Calculated properties

Task: estimate the DFT-PBEsol result for tetragonal Cu₂Ge (P4/nmm).
Answer: average volume per atom 13.3 Å³/atom

Q: What does PET-OMAD-S (machine-learned potential) give for Ge3Sn (P-4m2)?
A: The ΔHf is 0.04 eV atom⁻¹.